Calculations on tetragonal Fe3B in I-4 with DFT (r2SCAN) yield a shear modulus of 95.2 GPa, a Young's modulus of 245 GPa, a Poisson ratio of 0.29, a density of 7.50 g/cm³, a hydrostatic bulk modulus of 190 GPa and a universal anisotropy index of 0.72. In experiments on Fe3B (I-4), the density is 7.3 g/cm³ (tetragonal, theoretical density). In experiments on Fe3B (amorphous), the Young's modulus is 185 GPa (at magnetic saturation) and the Poisson's ratio is 0.32 (293 K).
With DFT (r2SCAN), we obtain for ordered Hf0.5Ti0.5O2 in #2 a shear modulus of 75 GPa and a Young's modulus of 199 GPa.
Calculations on β-HfB2O5 with DFT (r2SCAN) yield a shear modulus of 147 GPa and a Young's modulus of 367 GPa.
With DFT (r2SCAN), we obtain for TlGa3O6 in Pna21 a shear modulus of 49 GPa and a Young's modulus of 134 GPa.